* Mg2VO3 (space group P-3m1), V 2p photoelectron line, reference: vanadium, in space group 229: r2SCAN meta-GGA initial-state contribution to the core-level shift -0.88 eV